Computed values

DFT-PBEsol run on WMo2CrC4 (Cm, monoclinic) finished: unit-cell volume = 311.3 Å³, number of formula units Z = 4
PW91 run on MgZn2N2 (P-3m1, trigonal) finished: unit cell volume (Z = 1) = 56.15 Å³
r2SCAN+rVV10 run on K8Hg2In5VTe16 (P-42m, tetragonal) finished: unit-cell volume = 1073 Å³, number of atoms in the cell = 32
DFT-PBEsol run on BeCd4Se5 (I-4) finished: conventional cell volume (20 atoms) = 506.8 Å³, volume per atom = 25.34 Å³
vdW-DF-cx run on YAlO3 (Pnma) finished: unit-cell volume (20 atoms) = 203.8 Å³, volume per atom = 10.19 Å³
DFT-HSE06 run on Zr3PtAl3Si2 (P-62m) finished: unit cell volume (9 atoms) = 152.0 Å³, volume per atom = 16.89 Å³
r2SCAN+rVV10 run on Mo3TaSe8 (P-3m1) finished: unit cell volume = 251.5 Å³, number of formula units Z = 1
DFT-r2SCAN run on Mn5Ge (Amm2, orthorhombic) finished: conventional cell volume (12 atoms) = 174.5 Å³, volume per atom = 14.54 Å³
DFT (LDA) run on Zn2SeTe (P-4m2, tetragonal) finished: unit cell volume = 96.74 Å³, number of atoms in the cell = 4
DFT-r2SCAN run on MoTiSn2Se8 (C2/m, monoclinic) finished: volume of the conventional unit cell = 611.0 Å³, number of atoms in the cell = 24
r2SCAN+D3(BJ) run on 1T-TiSe2 (P-3m1) finished: cell volume (3 atoms) = 65.40 Å³, volume per atom = 21.80 Å³
PET-OMAD-S (machine-learned potential) run on hafnium titanate (C2/m, monoclinic) finished: cell volume (24 atoms) = 303.1 Å³, volume per atom = 12.63 Å³
DFT-PBEsol run on Sr2FeO3 (Immm, orthorhombic) finished: unit cell volume = 168.8 Å³, number of atoms in the cell = 12
MACE-MPA-0 (machine-learned potential) run on MgSnHfO4 (Imma) finished: unit cell volume (Z = 4) = 406.8 Å³
rVV10 run on diphosphorus trisulfide (Pnma, orthorhombic) finished: unit cell volume (20 atoms) = 423.4 Å³
DFT-PBE run on perovskite potassium nickel trifluoride (Pm-3m, cubic) finished: cell volume (5 atoms) = 66.19 Å³